| crystal | space group | case | method | result |
|---|---|---|---|---|
| Mn3CrO8 | R-3m, No. 166 | - | r²SCAN+U+rVV10 | net magnetization 1.02 T |
| LaPd4In6 | P-6m2 | - | r2SCAN | shear modulus μ 31.2 GPa; Young's modulus E 84.9 GPa; Poisson ratio 0.36; crystal density 9.04 g cm⁻³; bulk modulus 99.5 GPa; A^U 0.13 |
| tetragonal In2S3 | - | O at the S position, 16h position, fractional coordinates 0, 0.01, 0.08, optimal growth conditions for forming this defect | r²SCAN with HSE06 band edges | defect formation energy with EF halfway between the VBM and CBM 0.60 eV |
| CaMg2AgAu4 | R-3m, No. 166 | - | r2SCAN | calculated energy gap 0.0 eV |
| Cu2HfTe2Se | C2/m, No. 12 | Cu vacancy, Wyck. 4i, x/a = 0.29, y/b = 0, z/c = 0.58 | DD-RSH-CAM | (0/1−) defect level above the top of the valence band 0.02 eV; (0/1−) defect level below the bottom of the conduction band 0.97 eV |
| CdP4 | P21/c, No. 14 | - | r2SCAN | effective mass of electrons 0.55 m0 |
| La6ScZn5 | Cmmm, No. 65 | - | r2SCAN | volume 27 Å^3/atom |
| GaAl4As4Bi | I-4m2, No. 119 | - | r2SCAN | directionally averaged lattice thermal conductivity κL at room temperature 22.26 W m⁻¹ K⁻¹; lattice contribution to the thermal conductivity normal to the c axis at room temperature 27.98 W m⁻¹ K⁻¹; isotropic average of the lattice thermal conductivity tensor at room temperature in the absence of isotopic disorder 22.43 W m⁻¹ K⁻¹ |